DFT results

compound; space group; method; maximum sphere-projected spin moment [Bohr magnetons]
Co7NiP4; Pm, No. 6; r²SCAN; 1.34
FeCuSb2; P-3m1; r²SCAN; 2.59